TiCrGeC [P-3m1, trigonal] by r2SCAN → Vzz(Ti) 0.64 ×10²¹ V/m², EFG asymmetry parameter η at the Ti site 0.00, Ti quadrupolar coupling magnitude 3.82 MHz, highest nuclear quadrupole resonance frequency of titanium 0.819 MHz, Vzz(Cr) -0.02 ×10²¹ V/m², Vzz(Ge) -19.8 ×10²¹ V/m²
MgGa2V3O8 [C2/m, monoclinic] by r²SCAN+U → Vzz(Mg) -0.36 ×10²¹ V/m², Mg quadrupolar coupling magnitude 1.71 MHz, highest nuclear quadrupole resonance frequency of magnesium 0.513 MHz, EFG asymmetry parameter η at the Ga site 0.96
C26H24Cl2CoN8O10S2 [P-1, triclinic] by r²SCAN+rVV10 → Vzz(Co) -15.9 ×10²¹ V/m², EFG asymmetry parameter η at the Co site 0.61, Co quadrupolar coupling magnitude 161 MHz, highest nuclear quadrupole resonance frequency of cobalt 33.2 MHz, Vzz(S) 14.9 ×10²¹ V/m², EFG asymmetry parameter η at the S site 0.48
Co3Ni2Ir4 [C2/m] by r2SCAN → Vzz(Ni) 1.54 ×10²¹ V/m², EFG asymmetry parameter η at the Ni site 0.38, Ni quadrupolar coupling magnitude 6.05 MHz, highest nuclear quadrupole resonance frequency of nickel 3.10 MHz